First-principles data

* RbHfF₅ in Cmce, No. 64, Nb at the Hf position: r2SCAN with HSE06 band edges (0/-) charge transition level above the VBM 7.07 eV, (0/-) charge transition level below the CBM 2.04 eV
* COTe in R3m, No. 160: PET-OMat-S+D3(BJ) (machine-learned potential) frequency of the lowest Γ-point optical mode (negative values denote imaginary frequencies) 103.3 cm-1